Calculated properties

With r2SCAN+rVV10, we obtain for tetragonal CsHTe (space group P4/nmm, #129) a magnetic moment of 0.00 μ_B/atom.
Calculations on tetragonal beryllium difluoride (BeF$_{2}$) (space group I-4m2, #119) with DFT (PBE) yield a magnetic moment of 0.00 μ_B/atom.
With DFT (PBE), we obtain for cubic potassium cesium antimonide (CsK$_{2}$Sb) (space group Fm-3m, #225) a magnetic moment of 0.00 μ_B/atom.
Calculations on Li3HSe (space group Pm-3m) with r2SCAN meta-GGA yield a magnetic moment of 0.00 μ_B/atom.
Calculations on rhombohedral KNa$_{3}$Pb$_{4}$O$_{6}$ (space group R3, #146) with r2SCAN meta-GGA yield a magnetic moment of 0.00 μ_B/atom.
With r2SCAN+rVV10, we obtain for tetragonal KAcPo$_{2}$ (space group P4/mmm, #123) a magnetic moment of 0.00 μ_B/atom.
With r2SCAN+D4, we obtain for triclinic Bi$_{2}$AlS$_{2}$Br$_{5}$ (space group P-1, #2) a magnetic moment of 0.00 μ_B/atom.
Calculations on half-Heusler NiZnSb with r2SCAN meta-GGA yield a magnetic moment of 0.00 μ_B/atom.